First-principles data

formula, space group, system, functional, remark, result
rhombohedral barium bismuthate, -, under +1.2% shear between [0001] and [11-20], PBEsol, "doubtful: the cells may differ in a second way, such as a distortion that only some of them made, so their differences needn't come from the stated change", calculated VBM–CBM gap 0.0 eV
lead tin sulfide (PbSn3S4), "Pm, monoclinic", -, r2SCAN+rVV10, -, m_h* (∥ b) 0.13 m_0; hole effective mass at 10° from the normal to the ab plane 0.25 m_0; hole effective mass at 10° from the a axis 0.80 m_0
S3 Te1 Tl2, "Pnma, orthorhombic", T/K = 300, r2SCAN+rVV10, -, median free path of the heat carriers 14 nm; median group velocity v_g of the heat carriers 1.2 km/s; median τ_ph (heat carriers) 11 ps
Mg-In-Sn compound Mg6InSn5, "Immm, orthorhombic", -, r2SCAN, -, compression modulus 50 GPa
NbNi3 contact to Si (110), -, -, r2SCAN with HSE06 band edges, this method failed its lab check, Φ_Bn 0.48 eV; Φ_Bp 0.64 eV
Sc-Pd-Ag compound ScPd2Ag, "P4/mmm, tetragonal", -, PBEsol, -, E_f -0.7 eV atom⁻¹
strontium magnesium palladium arsenide (Sr2MgPd4As3), "P-4m2, tetragonal", -, r2SCAN, -, avg. Bader vol. (Sr) 18.3 Å3; avg. Bader vol. (Mg) 6.7 Å3; avg. Bader vol. (Pd) 22.5 Å3; avg. Bader vol. (As) 22.3 Å3
TbMg (100) [Pm-3m]/Cu2ZnSnSe4 (100) [I-4] interface, -, -, r2SCAN+rVV10, -, closest atomic contact across the interface 2.63 Å; interface dipole barrier -1.91 eV
potassium strontium nickel fluoride (K3SrNi2F9), "P-3m1, trigonal", -, r2SCAN+U, -, in-plane (ab) electron effective mass 16 m_0
barium platinum oxide (BaPt2O6), "P-31m, trigonal", -, r2SCAN, -, nearest-neighbour Pt–O distance 1.98 Å; nearest-neighbour Ba–O distance 2.67 Å
Ca2 Cl11 Ge2 I1 Na4, "P1, triclinic", near pair, r2SCANh, -, calculated max. energy gap near E_F 4.529 eV; calculated ε(lowest unoccupied) − ε(highest occupied) 4.529 eV
platinum palladium silver antimonide (PtPdAgSb), "F-43m, cubic", -, LAK, doubtful: it includes the strain energy of another functional's geometry, E_f -0.2 eV atom⁻¹
Ga3BP3As, Amm2, -, PBEsol, -, compression modulus 93 GPa
F2 Hf1 O6 P2, "P-3m1, trigonal", free holes, HSE06 + spin-orbit coupling, -, Seebeck coefficient α for a doping density of 1e+18/cm³ at 900 K 749 μV K⁻¹; Seebeck coefficient α for a doping density of 1e+19/cm³ at 900 K 551 μV K⁻¹; Seebeck coefficient α for a doping density of 1e+20/cm³ at 900 K 353 μV K⁻¹; Seebeck coefficient α for a doping density of 1e+21/cm³ at 900 K 157 μV K⁻¹
sodium manganese plutonium sulfide (Na2MnPuS4), "P2/m, monoclinic", -, r2SCAN, -, m_h* (∥ b) 0.94 m_0; m*_h (6° off [101]) 1.1 m_0; m*_h (3° off [10−1]) 5.3 m_0
Mg-Ga compound Mg3Ga, "Pm-3m, cubic", -, optPBE-vdW, -, average volume per atom 21 Å^3/atom
V5MnRu2, I4/mmm, -, r2SCAN, -, E_f -0.3 eV atom⁻¹
cadmium beryllium oxide (Cd2BeO3), "Cmc21, orthorhombic", interstitial Cd, HSE06, further charges may be stable, charge-state transition level (2+/1+) referenced to the VBM 2.03 eV; charge-state transition level (2+/1+) under the CBM 0.12 eV; charge-state transition level (1+/0) referenced to the VBM 2.12 eV; charge-state transition level (1+/0) under the CBM 0.03 eV
orthopyroxene-type cobalt metasilicate, -, -, r2SCAN+U, -, E_f -2.4 eV atom⁻¹
In2 Se4 Te1, "I4/m, tetragonal", vacant Se site, HSE06, -, charge-state transition level (2+/0) referenced to the VBM 0.65 eV; charge-state transition level (2+/0) under the CBM 1.40 eV; charge-state transition level (0/2-) referenced to the VBM 1.78 eV; charge-state transition level (0/2-) under the CBM 0.27 eV
cesium lutetium copper telluride (CsLu3Cu2Te6), "C2/m, monoclinic", -, r2SCAN+rVV10, -, calculated spin-orbit-corrected direct band-gap energy 0.79 eV
Mg-In-Sn compound Mg4In2Sn3, "P-1, triclinic", -, r2SCAN, -, L* value 93; color coordinate a* 0.00; yellowness (b*) 0.00; chroma in the CIE L*a*b* colour space 0.00
Pd7PtIn4, P-1, -, HSEsol, -, calculated VBM–CBM gap 0.0 eV
rutile-type zinc fluoride, -, "temperature: 900, bands: hse06, carriers: holes, doping: 19", "strained cells' levels (r2SCAN, without spin-orbit coupling)", -, hole deformation potential Ξ_h 4.4 eV